Q: What does PBEsol+DMFT give for VNi3 in P63/mmc?
A: The electronic specific-heat coefficient γ is 11.424 mJ/(mol K²).

Q: What does r2SCAN give for Ba4Ir3O10 in P21/c?
A: The entropy of lattice vibrations at 50 K is 51 J/(mol K), the entropy of lattice vibrations at 100 K is 146 J/(mol K), the entropy of lattice vibrations at 200 K is 313 J/(mol K), the entropy of lattice vibrations at 298 K is 442 J/(mol K), the entropy of lattice vibrations at 600 K is 707 J/(mol K) and the entropy of lattice vibrations at 1000 K is 916 J/(mol K).

Task: estimate the r2SCAN result for TeSeO<sub>4</sub> in Cc.
Answer: Cv (T = 50 K) 30.0 J/(mol K), Cv (T = 100 K) 59.4 J/(mol K), Cv (T = 200 K) 96.0 J/(mol K), Cv (T = 298 K) 116.4 J/(mol K), Cv (T = 600 K) 138.6 J/(mol K) and Cv (T = 1000 K) 145.2 J/(mol K)

Q: What does r2SCAN give for Pd<sub>13</sub>Sb<sub>2</sub> in P-1?
A: The energy above the convex hull is 0.0 meV/atom, the cohesive energy per atom is 4.15 eV atom⁻¹, the DOS at the Fermi level is 0.57 per eV per atom, the band-structure Sommerfeld coefficient γ<sub>band</sub> is 20.2 mJ/(mol K²), the density is 11.61 g/cc and the ΔE<sub>f</sub> with SOC is -0.252 eV atom⁻¹.

Q: What does r2SCAN give for CaRh<sub>2</sub> in P6<sub>3</sub>/mmc?
A: The energy above the convex hull is 0.0 meV/atom, the cohesive energy per atom is 4.77 eV atom⁻¹, the DOS at the Fermi level is 0.62 per eV per atom, the band-structure Sommerfeld coefficient γ<sub>band</sub> is 4.38 mJ/(mol K²) and the density is 7.75 g/cc.

Task: estimate the r2SCAN+U result for Ba<sub>2</sub>CrMoO<sub>6</sub> in I4/mmm.
Answer: Cv (T = 50 K) 29 J/(mol K), Cv (T = 100 K) 85 J/(mol K), Cv (T = 200 K) 164 J/(mol K), Cv (T = 298 K) 201 J/(mol K), Cv (T = 600 K) 235 J/(mol K) and Cv (T = 1000 K) 244 J/(mol K)

Q: What does r2SCAN give for Sc<sub>3</sub>MgCo in P2<sub>1</sub>/m?
A: The energy above the convex hull is 136 meV/atom, the cohesive energy per atom is 3.75 eV atom⁻¹, the DOS at the Fermi level is 0.74 per eV per atom, the band-structure Sommerfeld coefficient γ<sub>band</sub> is 8.70 mJ/(mol K²) and the density is 3.36 g/cc.

Q: What does PBEsol+DMFT give for TiV<sub>2</sub>N in P4/nmm?
A: The electronic specific-heat coefficient γ is 8.648 mJ/(mol K²).